Crystal & Symmetry & Case & Functional & Result \\
\hline
strontium chromium nitride Sr$_{8}$Cr$_{3}$N$_{8}$ & C2/m, No. 12 & - & r²SCAN & effective mass of electrons at an angle of 15° to the normal of the (100) plane 7.1 m0; electron effective mass along the b axis 8.0 m0; conduction-band effective mass at 15° from the c axis 19 m0 \\
Sc$_{2}$MgAg intermetallic & P4/mmm, No. 123 & - & r²SCAN & K$_{0}$ 64 GPa \\
(0 1 0)-oriented charge-disproportionated CaFeO$_{3}$ surface & - & terminated by 2 O over Ca & r²SCAN & E$_{surf}$ 1.0 J m⁻² \\
scandium telluride Sc$_{2}$Te$_{3}$ & Fddd, No. 70 & interstitial H & HSE & trap level E$_{t}$ − E$_{v}$ (+1/-1) 0.38 eV; trap depth E$_{c}$ − E$_{t}$ (+1/-1) 0.23 eV \\
Ca6HfO8 & Fm-3m & interstitial Ca & r2SCAN, against HSE06's band edges & deepest defect transition level, from the nearer of the VBM and CBM 0.50 eV \\
S2 Te1 Y2 & Immm, No. 71 & at T = 300 K & r2SCAN+rVV10 & lattice thermal conductivity κ$_{L}$ 4.8 W/(m K); isotopically pure lattice thermal conductivity 4.8 W/(m K); lattice thermal conductivity including grain-boundary scattering (100 nm grains) 3.3 W/(m K); phononic thermal diffusivity 3.7 mm²/s; volumetric heat capacity at constant volume 1.30 MJ/(m³ K); anharmonic phonon linewidth as a percentage of phonon frequency (weighted by heat capacity) 5.7 \\
cesium rubidium tin iodide CsRbSnI$_{4}$ & I4mm, No. 107 & - & r2SCAN+rVV10 & ΔE$_{hull}$ 49 meV atom⁻¹; energy of cohesion 2.76 eV atom⁻¹; density 4.03 g/cm^3; ΔE$_{f}$ with SOC -1.188 eV atom⁻¹ \\
strontium gold phosphide Sr$_{2}$AuP & Fm$\bar{3}$m, No. 225 & - & SOGGA11 & elastic constant C$_{44}$ 17.78 GPa; Poisson's ratio (Voigt–Reuss–Hill average) 0.230; speed of sound (longitudinal, polycrystalline) 3.441 km/s; speed of sound (shear waves, polycrystal) 2.038 km/s; Θ$_{D}$ (elastic) 220.9 K \\